Computed values

| Crystal | Symmetry | Functional | Result |
|---|---|---|---|
| Pd<sub>2</sub>Pt<sub>8</sub>Rh | #12 | r²SCAN | hull distance 7 meV/atom; cohesive energy E<sub>c</sub> 5.40 eV/atom; N(E<sub>F</sub>) 1.38 per eV per atom; bare Sommerfeld coefficient 35.8 mJ/(mol K²); ρ 18.73 g cm⁻³; ΔH<sub>f</sub> (incl. SOC) -0.028 eV/atom |
| Mo<sub>2</sub>Ni<sub>3</sub>Pt<sub>4</sub> | #12 | r²SCAN | hull distance 14 meV/atom; cohesive energy E<sub>c</sub> 5.57 eV/atom; N(E<sub>F</sub>) 0.57 per eV per atom; bare Sommerfeld coefficient 12.15 mJ/(mol K²); ρ 15.51 g cm⁻³; ΔH<sub>f</sub> (incl. SOC) -0.239 eV/atom |
| Fe<sub>2</sub>Si<sub>2</sub>Y | #139 | r²SCAN | hull distance 0.0 meV/atom; cohesive energy E<sub>c</sub> 5.14 eV/atom; N(E<sub>F</sub>) 0.27 per eV per atom; bare Sommerfeld coefficient 3.15 mJ/(mol K²); ρ 5.47 g cm⁻³ |
| NiFe2Se4 | C2/m | r²SCAN | hull distance 100 meV/atom; cohesive energy E<sub>c</sub> 3.74 eV/atom; N(E<sub>F</sub>) 0.36 per eV per atom; bare Sommerfeld coefficient 5.95 mJ/(mol K²); ρ 6.32 g cm⁻³ |
| Ba<sub>2</sub>IrO<sub>6</sub>Zr | #225 | r²SCAN | hull distance 2 meV/atom; cohesive energy E<sub>c</sub> 6.13 eV/atom; N(E<sub>F</sub>) 0.36 per eV per atom; bare Sommerfeld coefficient 8.4 mJ/(mol K²); ρ 7.87 g cm⁻³; ΔH<sub>f</sub> (incl. SOC) -2.751 eV/atom |
| AlCuOSe | #129 | r²SCAN | hull distance 447 meV/atom; cohesive energy E<sub>c</sub> 4.44 eV/atom; N(E<sub>F</sub>) 0.22 per eV per atom; bare Sommerfeld coefficient 2.12 mJ/(mol K²); ρ 5.68 g cm⁻³ |
| Bi<sub>5</sub>SnSr<sub>8</sub> | #82 | r²SCAN+rVV10 | hull distance 58 meV/atom; cohesive energy E<sub>c</sub> 3.29 eV/atom; N(E<sub>F</sub>) 0.12 per eV per atom; bare Sommerfeld coefficient 4.1 mJ/(mol K²); ρ 5.98 g cm⁻³; ΔH<sub>f</sub> (incl. SOC) -1.017 eV/atom |
| AuInMg<sub>6</sub> | #187 | r²SCAN | hull distance 48 meV/atom; cohesive energy E<sub>c</sub> 2.24 eV/atom; N(E<sub>F</sub>) 0.30 per eV per atom; bare Sommerfeld coefficient 5.68 mJ/(mol K²); ρ 4.67 g cm⁻³; ΔH<sub>f</sub> (incl. SOC) -0.232 eV/atom |
| IrNi<sub>2</sub>Se<sub>4</sub> | #74 | r²SCAN | hull distance 15 meV/atom; cohesive energy E<sub>c</sub> 4.15 eV/atom; N(E<sub>F</sub>) 0.56 per eV per atom; bare Sommerfeld coefficient 9.17 mJ/(mol K²); ρ 8.05 g cm⁻³; ΔH<sub>f</sub> (incl. SOC) -0.362 eV/atom |
| quaternary Heusler CoCrFeGa | - | r²SCAN | hull distance 182 meV/atom; cohesive energy E<sub>c</sub> 3.92 eV/atom; N(E<sub>F</sub>) 0.33 per eV per atom; bare Sommerfeld coefficient 3.12 mJ/(mol K²); ρ 8.16 g cm⁻³ |
| O<sub>5</sub>PV<sub>2</sub> | #141 | r²SCAN | hull distance 0.0 meV/atom; cohesive energy E<sub>c</sub> 5.91 eV/atom; N(E<sub>F</sub>) 0.13 per eV per atom; bare Sommerfeld coefficient 2.48 mJ/(mol K²); ρ 3.94 g cm⁻³ |
| Hf<sub>2</sub>LiMgRh<sub>4</sub> | #166 | r²SCAN | hull distance 0.0 meV/atom; cohesive energy E<sub>c</sub> 5.54 eV/atom; N(E<sub>F</sub>) 0.34 per eV per atom; bare Sommerfeld coefficient 6.40 mJ/(mol K²); ρ 10.8 g cm⁻³; ΔH<sub>f</sub> (incl. SOC) -0.824 eV/atom |